{"formula": "KScO₂", "sg": "R3̄m", "case": "antisite Sc on the K sublattice", "xc": "r²SCAN with HSE06 band edges", "unpaired electron number in the q = +2 state": 0.00, "unpaired electron number in the q = +1 state": 1, "unpaired electron number in the q = 0 state": 2, "unpaired electron number in the q = -1 state": 3}
{"formula": "RbBSe3", "sg": "P21/c", "case": "Sb on Se's site, site 4e at 0.44 0.68 0.68", "xc": "r²SCAN+rVV10 with HSE06 band edges", "unpaired electron number in the q = +1 state": 0.00, "unpaired electron number in the q = 0 state": 1, "unpaired electron number in the q = -1 state": 0.00}
{"formula": "AgAlTe2", "sg": "I-42d", "case": "Te vacancy", "xc": "r²SCAN+rVV10 with HSE06 band edges", "unpaired electron number in the q = +2 state": 0.00, "unpaired electron number in the q = 0 state": 0.00, "unpaired electron number in the q = -1 state": 1, "unpaired electron number in the q = -2 state": 0.00}
{"formula": "AgCu₂PS₄", "sg": "I4̄2m", "case": "N atom occupying a S lattice site", "xc": "r²SCAN with HSE06 band edges", "remark": "further charges may be stable", "unpaired electron number in the q = 0 state": 1, "unpaired electron number in the q = -1 state": 0.00}
{"formula": "stannite Cu2ZnGeSe4", "sg": "I-42m", "case": "Sb on Ge's site", "xc": "r²SCAN with HSE06 band edges", "unpaired electron number in the q = +1 state": 0.00, "unpaired electron number in the q = 0 state": 1}
{"formula": "luzonite-type InGa3P4", "sg": "P-43m", "case": "P vacancy", "xc": "r²SCAN with HSE06 band edges", "unpaired electron number in the q = +3 state": 0.00, "unpaired electron number in the q = +1 state": 0.00, "unpaired electron number in the q = 0 state": 1, "unpaired electron number in the q = -1 state": 0.00, "unpaired electron number in the q = -2 state": 1, "unpaired electron number in the q = -3 state": 0.00}
{"formula": "potassium disilicate (K₂Si₂O₅)", "sg": "Cc", "case": "Al atom occupying a Si lattice site, site 4a at 0.1 0.27 0.22", "xc": "r²SCAN with HSE06 band edges", "unpaired electron number in the q = 0 state": 1, "unpaired electron number in the q = -1 state": 0.00}
{"formula": "β-gallium oxide", "case": "interstitial Fe atom", "xc": "r²SCAN with HSE06 band edges", "remark": "further charges may be stable", "unpaired electron number in the q = +4 state": 2, "unpaired electron number in the q = +3 state": 5, "unpaired electron number in the q = +2 state": 4, "unpaired electron number in the q = +1 state": 3}
{"formula": "magnesium telluromolybdate (MgMoTeO₆)", "sg": "P2₁2₁2", "case": "F atom occupying an O lattice site, site 4c at 0.22 0.67 0.11", "xc": "r²SCAN+rVV10 with HSE06 band edges", "unpaired electron number in the q = +1 state": 0.00, "unpaired electron number in the q = 0 state": 1, "unpaired electron number in the q = -1 state": 0.00}
{"formula": "6H-rubidium magnesium fluoride", "case": "S atom occupying a F lattice site, site 12k at 0.17 0.33 0.58", "xc": "r²SCAN with HSE06 band edges", "remark": "further charges may be stable", "unpaired electron number in the q = +3 state": 0.00, "unpaired electron number in the q = +2 state": 1, "unpaired electron number in the q = 0 state": 1, "unpaired electron number in the q = -1 state": 0.00}
{"formula": "4H-AlN", "sg": "P63mc", "case": "C on N's site, site 2a at 0 0 0.31", "xc": "r²SCAN with HSE06 band edges", "unpaired electron number in the q = +2 state": 3, "unpaired electron number in the q = +1 state": 2, "unpaired electron number in the q = 0 state": 1, "unpaired electron number in the q = -1 state": 0.00}
{"formula": "AgMg₂GaTe₄", "sg": "I4̄2m", "case": "antisite Ga on the Mg sublattice", "xc": "r²SCAN+rVV10 with HSE06 band edges", "unpaired electron number in the q = +1 state": 0.00, "unpaired electron number in the q = 0 state": 1, "unpaired electron number in the q = -1 state": 0.00}
{"formula": "baddeleyite-type hafnium oxide", "case": "interstitial Cr atom", "xc": "r²SCAN with HSE06 band edges", "unpaired electron number in the q = -2 state": 2}
{"formula": "barium zinc niobate (Ba₃ZnNb₂O₉)", "sg": "P3̄m1", "case": "K atom occupying a Ba lattice site, site 2d at 1/3 2/3 0.34", "xc": "r²SCAN with HSE06 band edges", "unpaired electron number in the q = +1 state": 0.00, "unpaired electron number in the q = 0 state": 1, "unpaired electron number in the q = -1 state": 0.00}
{"formula": "C3H3InO6", "sg": "P63", "case": "Mg on In's site", "xc": "r²SCAN+rVV10 with HSE06 band edges", "remark": "further charges may be stable", "unpaired electron number in the q = 0 state": 1, "unpaired electron number in the q = -1 state": 0.00}
{"formula": "CuAu-ordered CuInS2", "sg": "P-4m2", "case": "Cu on In's site", "xc": "r²SCAN with HSE06 band edges", "remark": "further charges may be stable", "unpaired electron number in the q = 0 state": 2, "unpaired electron number in the q = -1 state": 1}
{"formula": "La₂MgNiO₆", "sg": "R3̄", "case": "Li atom occupying a Mg lattice site", "xc": "r²SCAN with HSE06 band edges", "unpaired electron number in the q = +1 state": 0.00, "unpaired electron number in the q = 0 state": 1, "unpaired electron number in the q = -1 state": 0.00}
{"formula": "alpha-PbO2-type tin dioxide", "case": "O self-interstitial", "xc": "r²SCAN with HSE06 band edges", "unpaired electron number in the q = +2 state": 0.00, "unpaired electron number in the q = +1 state": 1, "unpaired electron number in the q = 0 state": 0.00}
{"formula": "ilmenite-type magnesium metastannate", "sg": "R3̄", "case": "O vacancy", "xc": "r²SCAN with HSE06 band edges", "remark": "further charges may be stable", "unpaired electron number in the q = +2 state": 0.00, "unpaired electron number in the q = +1 state": 1, "unpaired electron number in the q = 0 state": 0.00}
{"formula": "lithium hexafluoroantimonate (LiSbF₆)", "sg": "R3̄", "case": "interstitial H atom", "xc": "r²SCAN with HSE06 band edges", "unpaired electron number in the q = +1 state": 0.00, "unpaired electron number in the q = 0 state": 1, "unpaired electron number in the q = -1 state": 0.00}
{"formula": "4M-yttrium fluoroselenide", "case": "Y self-interstitial", "xc": "r²SCAN with HSE06 band edges", "unpaired electron number in the q = +3 state": 0.00, "unpaired electron number in the q = +2 state": 1, "unpaired electron number in the q = +1 state": 2, "unpaired electron number in the q = -2 state": 1}
{"formula": "orthorhombic MgSiN2", "sg": "Pna21", "case": "Si on Mg's site", "xc": "r²SCAN with HSE06 band edges", "unpaired electron number in the q = +2 state": 0.00, "unpaired electron number in the q = 0 state": 0.00, "unpaired electron number in the q = -1 state": 1, "unpaired electron number in the q = -2 state": 0.00}
{"formula": "W₂O₃(PO₄)₂", "sg": "Pnma", "case": "Mo atom occupying a W lattice site, site 4c at 0.2 0.25 0.6", "xc": "r²SCAN with HSE06 band edges", "remark": "Its formation energy is below zero at every Fermi level, so either the crystal takes up this defect in bulk, or a competing phase that would limit it isn't listed", "unpaired electron number in the q = 0 state": 0.00, "unpaired electron number in the q = -1 state": 1}
{"formula": "molybdenum trioxide (MoO₃)", "sg": "Pna2₁", "case": "Cl atom occupying an O lattice site, site 4a at 0.25 0.27 0.04", "xc": "r²SCAN with HSE06 band edges", "remark": "further charges may be stable", "unpaired electron number in the q = +1 state": 0.00, "unpaired electron number in the q = 0 state": 1}